{"formula": "BaNi", "sg": "P63/mmc", "xc": "r2SCAN+rVV10", "electron population outside the atomic regions per formula unit": 0.02}